Simulation summary

We ran r²SCAN with HSE06 band edges on Te vacancy in TeO3 (space group R-3c) and found that its no. of unpaired electrons for defect charge +4 is 2, its no. of unpaired electrons for defect charge +3 is 1, its no. of unpaired electrons for defect charge +2 is 0.00 and its no. of unpaired electrons for defect charge +1 is 1. When Mg replacing Al (Mg_Al) in AgAlSeS (space group #9) is calculated with r²SCAN with HSE06 band edges, the no. of unpaired electrons for defect charge 0 is 1 and the no. of unpaired electrons for defect charge -1 is 0.00. We ran r²SCAN+rVV10 with HSE06 band edges on the Sb self-interstitial (Sb_i) in In3AlSb4 (space group #121) and found that its no. of unpaired electrons for defect charge +1 is 0.00, its no. of unpaired electrons for defect charge 0 is 1 and its no. of unpaired electrons for defect charge -1 is 0.00. We ran r²SCAN with HSE06 band edges on As at an interstitial site (As_i) in Al7BN8 (space group #8) and found that its no. of unpaired electrons for defect charge +5 is 0.00, its no. of unpaired electrons for defect charge +3 is 0.00, its no. of unpaired electrons for defect charge +2 is 1, its no. of unpaired electrons for defect charge +1 is 0.00, its no. of unpaired electrons for defect charge 0 is 1 and its no. of unpaired electrons for defect charge -1 is 0.00. When Eu replacing Ga (Eu_Ga) in GaAl3As4 (space group #215) is calculated with r²SCAN with HSE06 band edges, the no. of unpaired electrons for defect charge 0 is 6 and the no. of unpaired electrons for defect charge -1 is 7. We ran r²SCAN with HSE06 band edges on S on the B site (S_B) in CuBS2 (space group #122) and found that its no. of unpaired electrons for defect charge 0 is 1, its no. of unpaired electrons for defect charge -1 is 0.00, its no. of unpaired electrons for defect charge -2 is 1 and its no. of unpaired electrons for defect charge -3 is 0.00. When a vacancy on the Ba sublattice (V_Ba) in BaZrO3 (space group #140) is calculated with r²SCAN with HSE06 band edges, the no. of unpaired electrons for defect charge +2 is 0.00, the no. of unpaired electrons for defect charge +1 is 1, the no. of unpaired electrons for defect charge 0 is 0.00, the no. of unpaired electrons for defect charge -1 is 1 and the no. of unpaired electrons for defect charge -2 is 0.00. When N replacing O (N_O) in LiTa3O8 (space group #15) (Wyckoff position 8f (0.12, 0.2, 0.6)) is calculated with r²SCAN with HSE06 band edges, the no. of unpaired electrons for defect charge +3 is 0.00, the no. of unpaired electrons for defect charge +2 is 1, the no. of unpaired electrons for defect charge +1 is 0.00 and the no. of unpaired electrons for defect charge -1 is 0.00. When N on Ga's site in InGa2N3 (space group Cmc21) is calculated with r²SCAN with HSE06 band edges, the no. of unpaired electrons for defect charge +2 is 0.00, the no. of unpaired electrons for defect charge +1 is 1 and the no. of unpaired electrons for defect charge 0 is 0.00. We ran r²SCAN+rVV10 with HSE06 band edges on F replacing O (F_O) in C17H15N3O4S (space group #2) (2i position, fractional coordinates 0.48, 0.56, 0.74) and found that its no. of unpaired electrons for defect charge +1 is 0.00, its no. of unpaired electrons for defect charge 0 is 1 and its no. of unpaired electrons for defect charge -1 is 0.00. We ran r²SCAN with HSE06 band edges on F replacing O (F_O) in TiGeO4 (space group #14) (4e (0.16, 0.19, 0.36)) (remark: further charges may be stable) and found that its no. of unpaired electrons for defect charge +1 is 0.00 and its no. of unpaired electrons for defect charge 0 is 1. When N replacing Se (N_Se) in Ag2CdSnSeS3 (space group #8) is calculated with r²SCAN+rVV10 with HSE06 band edges, the no. of unpaired electrons for defect charge 0 is 1 and the no. of unpaired electrons for defect charge -1 is 0.00.